Q: What does PET-OMat-S+D3(BJ) (machine-learned potential) give for Al2SeS (P6_3mc, hexagonal)?
A: The unit cell volume is 183.6 Å³ and the number of formula units Z is 2.

Task: estimate the r²SCAN+SOC result for InGa2AlN2As2 (Cm, monoclinic).
Answer: conventional cell volume 273.0 Å³ and number of atoms in the cell 16

Task: estimate the GGA-PBEsol result for Al2Zr2Se3S3 (Pm, monoclinic).
Answer: cell volume V 203.9 Å³ and number of formula units Z 1

Q: What does r²SCANh give for Ag2BeGeS4 (I-4, tetragonal)?
A: The conventional cell volume is 315.7 Å³ and the number of formula units Z is 2.

Task: estimate the vdW-DF3-opt2 result for chalcopyrite CdSnAs2 (I-42d).
Answer: conventional cell volume (16 atoms) 458.1 Å³ and volume per atom 28.63 Å³

Q: What does MACE-MPA-0+D3(BJ) (machine-learned potential) give for Na3SbS4 (I-43m, cubic)?
A: The cell volume V (16 atoms) is 355.4 Å³ and the volume per atom is 22.21 Å³.

Task: estimate the GGA-PBE result for Y2BiAs (P4/mmm, tetragonal).
Answer: volume of the conventional unit cell (Z = 1) 113.0 Å³ and volume per atom 28.26 Å³

Task: estimate the GGA-PBEsol result for La2CoPdGe2N2 (P-4m2, tetragonal).
Answer: cell volume (Z = 1) 130.5 Å³ and volume per atom 16.32 Å³

Q: What does GGA-PBE give for ZrMoP (P-62m, hexagonal)?
A: The unit cell volume is 144.4 Å³ and the number of formula units Z is 3.

Q: What does rSCAN give for AlB2N3 (Imm2, orthorhombic)?
A: The unit cell volume (Z = 2) is 86.65 Å³.

Q: What does HSE give for LaLu3Te6 (C2/m, monoclinic)?
A: The unit cell volume is 720.4 Å³, the number of atoms in the cell is 20 and the volume per atom is 36.02 Å³.

Task: estimate the r²SCAN result for K2PtCl6-type Rb2TiCl6.
Answer: unit-cell volume 1002 Å³ and number of atoms in the cell 36

Task: estimate the r²SCAN result for CaLa3Pt2 (Pmc2_1, orthorhombic).
Answer: cell volume 343.2 Å³, number of atoms in the cell 12 and volume per atom 28.60 Å³

Q: What does HSE12s give for In5Zn (C2/m, monoclinic) (remark: doubtful: it relaxed to a cell whose proportions differ from the given one's by over 8%)?
A: The conventional cell volume is 300.8 Å³, the number of atoms in the cell is 12 and the volume per atom is 25.07 Å³.

Task: estimate the r²SCAN result for LiSi2BO6 (C2).
Answer: cell volume 211.8 Å³ and number of formula units Z 2

Q: What does PBEsol+D3(BJ) give for CaH2S2 (P-3m1, trigonal)?
A: The unit cell volume is 87.33 Å³ and the number of atoms in the cell is 5.

Q: What does r²SCAN give for Pt6InAl (P4/mmm, tetragonal)?
A: The unit cell volume (8 atoms) is 123.6 Å³.

Q: What does BEEF-vdW give for IrSbP (P2_1/c, monoclinic)?
A: The cell volume V is 229.8 Å³ and the number of atoms in the cell is 12.

Task: estimate the r²SCAN result for YCu5 (F-43m, cubic).
Answer: unit cell volume (24 atoms) 339.8 Å³

Q: What does MACE-MPA-0 (machine-learned potential) give for BaScGa2O6 (R-3, rhombohedral)?
A: The conventional cell volume (hexagonal axes, Z = 3) is 474.8 Å³.

Task: estimate the HSEsol result for Ca2Sb2O7 (Fd-3m, cubic).
Answer: unit cell volume 1079 Å³ and number of atoms in the cell 88

Q: What does r²SCAN give for HgZrO3 (Pnma, orthorhombic)?
A: The unit-cell volume (20 atoms) is 261.4 Å³.

Task: estimate the LDA result for Pb2OF2 (C2/m, monoclinic).
Answer: volume of the unit cell (20 atoms) 370.9 Å³

Q: What does r²SCAN+U give for Na2CoMn3O8 (C2/m, monoclinic)?
A: The unit-cell volume is 320.3 Å³ and the number of atoms in the cell is 28.

Task: estimate the r²SCAN result for Sc4Zr3NbN8 (R-3m, rhombohedral).
Answer: cell volume (hexagonal axes) 552.0 Å³ and number of formula units Z 3

Task: estimate the PBE+D3 result for InBNP (P3m1, trigonal).
Answer: cell volume (4 atoms) 55.83 Å³

Task: estimate the r²SCAN result for Si4As7N (R3, rhombohedral).
Answer: cell volume (hexagonal axes) 610.5 Å³ and number of formula units Z 3

Task: estimate the BEEF-vdW result for Na2ClBr (R-3m, rhombohedral).
Answer: conventional cell volume (hexagonal axes) 304.3 Å³ and number of formula units Z 3

Task: estimate the GGA-PBEsol result for ScZr5 (P-62m, hexagonal).
Answer: conventional cell volume (6 atoms) 135.1 Å³

Q: What does GGA-PBEsol give for ZrMnFeP2 (F222, orthorhombic)?
A: The volume of the conventional unit cell (Z = 4) is 253.7 Å³ and the volume per atom is 12.69 Å³.

Q: What does r²SCAN give for K4OsO6 (R-3c, rhombohedral)?
A: The volume of the unit cell (hexagonal axes) is 1119 Å³ and the number of formula units Z is 6.

Task: estimate the GGA-PBEsol result for CrCo (Pnma).
Answer: volume of the conventional unit cell 84.31 Å³ and number of formula units Z 4